Simulation summary

NaYO2 (space group C2/c); r2SCAN meta-GGA; net magnetic moment μ 0.00 μB per atom
CsPuNbO6 (space group Imma); r2SCAN meta-GGA; valence-band separation E_v1 − E_v2 within the VBM spin channel 0.32 eV
Sc3Pd4Sn4 (space group Immm); r2SCAN meta-GGA; ρ × λ (worst axis) 29.3 ×10⁻¹⁶ Ω m²
A-type La2O3, O vacancy defect adjacent to O-site N; HSE06 hybrid DFT (remark: a level of N_O–v_O may be missing); M_tot (q = +4) 1 Bohr magnetons; M_tot (q = +2) 1 Bohr magnetons; M_tot (q = +1) 0 Bohr magnetons; M_tot (q = 0) 1 Bohr magnetons; M_tot (q = -1) 0 Bohr magnetons; M_tot (q = -2) 1 Bohr magnetons